crystal	space group	system	functional	result
Zr2SiSb3	#115	-	SevenNet-l3i5 (machine-learned potential)	lowest q = 0 optical phonon frequency ν_opt (minus sign if imaginary) 50.35 1/cm
Hf2SnS4TeSe	Cm	+3.38% shear strain between [100] and [010]	r²SCAN+D3(BJ)	lowest q = 0 optical phonon frequency ν_opt (minus sign if imaginary) 45.50 1/cm
Hg3ZnSe4	R3m	-	PET-OMat-S (machine-learned potential)	lowest q = 0 optical phonon frequency ν_opt (minus sign if imaginary) 20.74 1/cm
Mg4ZnS3Se2	#160	+1% (0001) biaxial strain	r2SCAN	lowest q = 0 optical phonon frequency ν_opt (minus sign if imaginary) 38.58 1/cm; average ε∞ 4.321; directionally averaged long-wavelength refractive index 2.079; extraordinary minus ordinary refractive index -0.049